Computed values

According to DFT (PBEsol), InLaGe2 in P-3m1 has a near-Fermi-level density of states (DOS, window half-width ≈ 0.4 eV) of 0.406 states/eV per atom and an ω_max(Γ) of the simulation cell of 196.7 cm^-1. At the HSE06 hybrid DFT level, Ge substituting for Ga in RuIr6Ga in P4/mmm (1 in 4) shows a near-Fermi-level density of states (DOS, window half-width ≈ 0.4 eV) of 0.432 states/eV per atom. According to HISS, MoTi4GeSi2 in Imm2 has a near-Fermi-level density of states (DOS, window half-width ≈ 0.4 eV) of 0.421 states/eV per atom. According to r2SCAN+D3(BJ)-ATM, TiZr2N in Immm has a near-Fermi-level density of states (DOS, window half-width ≈ 0.4 eV) of 0.672 states/eV per atom.